With DFT-HSE06, we obtain for RbAuF₆ (R3̄) ((0001) plane strained biaxially by +1%, remaining dimensions unchanged) a shortest distance from Rb to its first shell of neighbours of 3.072 Å and a longest distance from Rb to its first shell of neighbours of 3.138 Å.